First-principles data

UNp2F11 (space group Ibam) was studied in r2SCAN+U, where its energy above hull equals 66 meV/atom, its states at Fermi level equals 0.37 per eV per atom, its unenhanced Sommerfeld coefficient equals 12.2 mJ/(mol K²), its density equals 6.13 g/cm³ and its states at Fermi level with spin-orbit coupling equals 0.39 per eV per atom.

Within r²SCAN, CoAu2Zn5 (space group I4/mmm, tetragonal) is found to have an energy above hull of 63 meV/atom, a cohesive energy of 2.47 eV/atom, a states at Fermi level of 0.23 per eV per atom, an unenhanced Sommerfeld coefficient of 4.32 mJ/(mol K²), a density of 11.29 g/cm³ and a formation energy with spin-orbit coupling of -0.106 eV/atom.

HfTi3Zn4 (space group P4/mmm, tetragonal) was studied in r²SCAN, where its energy above hull equals 31 meV/atom, its cohesive energy equals 3.52 eV/atom, its states at Fermi level equals 0.22 per eV per atom, its unenhanced Sommerfeld coefficient equals 4.08 mJ/(mol K²), its density equals 7.66 g/cm³ and its formation energy with spin-orbit coupling equals -0.228 eV/atom.

Within r²SCAN, MoZnSn4 (space group I4/mcm, tetragonal) is found to have an energy above hull of 101 meV/atom, a cohesive energy of 3.27 eV/atom, a states at Fermi level of 0.61 per eV per atom, an unenhanced Sommerfeld coefficient of 8.70 mJ/(mol K²), a density of 7.95 g/cm³ and a formation energy with spin-orbit coupling of 0.086 eV/atom.

Within r2SCAN+U, CuFeAlO4 (space group P4122, tetragonal) is found to have an energy above hull of 87 meV/atom, a states at Fermi level of 0.04 per eV per atom, an unenhanced Sommerfeld coefficient of 0.56 mJ/(mol K²) and a density of 5.02 g/cm³.

CaScPd6 (space group P4/mmm, tetragonal) was studied in r²SCAN, where its energy above hull equals 25 meV/atom, its cohesive energy equals 4.53 eV/atom, its states at Fermi level equals 0.73 per eV per atom, its unenhanced Sommerfeld coefficient equals 13.76 mJ/(mol K²) and its density equals 9.15 g/cm³.

La2Ag2Au (space group Amm2, orthorhombic) was studied in r²SCAN, where its energy above hull equals 65 meV/atom, its cohesive energy equals 3.88 eV/atom, its states at Fermi level equals 0.68 per eV per atom, its unenhanced Sommerfeld coefficient equals 8.00 mJ/(mol K²), its density equals 8.84 g/cm³ and its formation energy with spin-orbit coupling equals -0.484 eV/atom.

Ca2Ru2B2C (space group C2/m, monoclinic) was studied in r²SCAN, where its energy above hull equals 36 meV/atom, its cohesive energy equals 5.58 eV/atom, its states at Fermi level equals 0.56 per eV per atom, its unenhanced Sommerfeld coefficient equals 9.31 mJ/(mol K²) and its density equals 4.77 g/cm³.

CdPtRh2O6 (space group Cmmm, orthorhombic) was studied in r²SCAN, where its energy above hull equals 0.0 meV/atom, its cohesive energy equals 4.43 eV/atom, its states at Fermi level equals 0.39 per eV per atom, its unenhanced Sommerfeld coefficient equals 9.1 mJ/(mol K²), its density equals 8.84 g/cm³ and its formation energy with spin-orbit coupling equals -0.968 eV/atom.

Within r²SCAN, BaIn7Sn5 (space group Imm2) is found to have an energy above hull of 140 meV/atom, a cohesive energy of 2.76 eV/atom, a states at Fermi level of 0.45 per eV per atom, an unenhanced Sommerfeld coefficient of 13.7 mJ/(mol K²), a density of 6.70 g/cm³ and a formation energy with spin-orbit coupling of -0.060 eV/atom.

Within r²SCAN, Hf3Cu4Si4 (space group Immm, orthorhombic) is found to have an energy above hull of 14 meV/atom, a cohesive energy of 5.37 eV/atom, a states at Fermi level of 0.26 per eV per atom, an unenhanced Sommerfeld coefficient of 6.8 mJ/(mol K²), a density of 9.19 g/cm³ and a formation energy with spin-orbit coupling of -0.522 eV/atom.

Within r²SCAN, V2Ni3B2 (space group Cmmm) is found to have an energy above hull of 82 meV/atom, a cohesive energy of 5.55 eV/atom, a states at Fermi level of 0.78 per eV per atom, an unenhanced Sommerfeld coefficient of 12.81 mJ/(mol K²) and a density of 7.37 g/cm³.

LaRh2B2N (space group I4/mmm) was studied in r²SCAN, where its energy above hull equals 0.0 meV/atom, its cohesive energy equals 6.39 eV/atom, its states at Fermi level equals 0.15 per eV per atom, its unenhanced Sommerfeld coefficient equals 2.16 mJ/(mol K²) and its density equals 8.36 g/cm³.

Within r2SCAN+U, Cs5Np2F12 (space group P-1, triclinic) is found to have an energy above hull of 22 meV/atom, a states at Fermi level of 0.46 per eV per atom, an unenhanced Sommerfeld coefficient of 20.7 mJ/(mol K²), a density of 5.42 g/cm³ and a states at Fermi level with spin-orbit coupling of 0.50 per eV per atom.

Within r²SCAN, Nb4RuPt3 (space group Pmmm, orthorhombic) is found to have an energy above hull of 13 meV/atom, a cohesive energy of 6.73 eV/atom, a states at Fermi level of 0.72 per eV per atom, an unenhanced Sommerfeld coefficient of 13.52 mJ/(mol K²), a density of 13.7 g/cm³ and a formation energy with spin-orbit coupling of -0.594 eV/atom.

La2Pt4GeAs3 (space group P-4m2, tetragonal) was studied in r²SCAN, where its energy above hull equals 64 meV/atom, its cohesive energy equals 5.33 eV/atom, its states at Fermi level equals 0.37 per eV per atom, its unenhanced Sommerfeld coefficient equals 8.7 mJ/(mol K²), its density equals 11.44 g/cm³ and its formation energy with spin-orbit coupling equals -1.003 eV/atom.

Within r²SCAN, LaPd3P (space group Aea2, orthorhombic) is found to have an energy above hull of 0.0 meV/atom, a cohesive energy of 4.91 eV/atom, a states at Fermi level of 0.19 per eV per atom, an unenhanced Sommerfeld coefficient of 2.20 mJ/(mol K²) and a density of 8.66 g/cm³.

Sc6GaSe3S2 (space group C2/m, monoclinic) was studied in r²SCAN, where its energy above hull equals 51 meV/atom, its cohesive energy equals 5.10 eV/atom, its states at Fermi level equals 0.49 per eV per atom, its unenhanced Sommerfeld coefficient equals 13.7 mJ/(mol K²) and its density equals 4.52 g/cm³.

Within r2SCAN+rVV10, Am3Bi (space group P63/mmc, hexagonal) is found to have an energy above hull of 2 meV/atom, a cohesive energy of 3.18 eV/atom, a states at Fermi level of 0.91 per eV per atom, an unenhanced Sommerfeld coefficient of 8.60 mJ/(mol K²), a density of 12.9 g/cm³ and a formation energy with spin-orbit coupling of -0.522 eV/atom.

Pt4Cu4Au5 (space group I4/m, tetragonal) was studied in r²SCAN, where its energy above hull equals 57 meV/atom, its cohesive energy equals 4.32 eV/atom, its states at Fermi level equals 0.38 per eV per atom, its unenhanced Sommerfeld coefficient equals 11.6 mJ/(mol K²), its density equals 17.15 g/cm³ and its formation energy with spin-orbit coupling equals -0.060 eV/atom.

La4MgZn3 (space group Pmmm, orthorhombic) was studied in r²SCAN, where its energy above hull equals 16 meV/atom, its cohesive energy equals 3.00 eV/atom, its states at Fermi level equals 1.03 per eV per atom, its unenhanced Sommerfeld coefficient equals 19.36 mJ/(mol K²) and its density equals 5.85 g/cm³.

Within r²SCAN, MgHf2Zr (space group P4mm, tetragonal) is found to have an energy above hull of 40 meV/atom, a cohesive energy of 5.01 eV/atom, a states at Fermi level of 0.95 per eV per atom, an unenhanced Sommerfeld coefficient of 9.00 mJ/(mol K²), a density of 8.67 g/cm³ and a formation energy with spin-orbit coupling of 0.024 eV/atom.

V5Ru6Ge (space group P2/m, monoclinic) was studied in r²SCAN, where its energy above hull equals 2 meV/atom, its cohesive energy equals 5.78 eV/atom, its states at Fermi level equals 0.50 per eV per atom, its unenhanced Sommerfeld coefficient equals 14.3 mJ/(mol K²) and its density equals 9.63 g/cm³.

PdCuSn2 (space group P-3m1) was studied in r²SCAN, where its energy above hull equals 8 meV/atom, its cohesive energy equals 3.87 eV/atom, its states at Fermi level equals 0.31 per eV per atom, its unenhanced Sommerfeld coefficient equals 2.96 mJ/(mol K²), its density equals 8.75 g/cm³ and its formation energy with spin-orbit coupling equals -0.241 eV/atom.